{"formula": "SiTe2", "sg": "Pa-3", "xc": "DFT (LDA)", "DOS within ~0.4 eV of E_F [states/eV per atom]": 0.598}
{"formula": "Ge₂Hf₃SiZr₃", "sg": "No. 189", "xc": "r2SCAN+SOC", "DOS within ~0.4 eV of E_F [states/eV per atom]": 0.550}